In$_6$N$_5$P [Cm] / SevenNet-0 (machine-learned potential) / unit cell volume 421.9 Å³ / number of atoms in the cell 24
Hg$_3$Cd$_2$ [Fdd2] / r²SCAN+rVV10 / unit cell volume 958.0 Å³ / number of formula units Z 8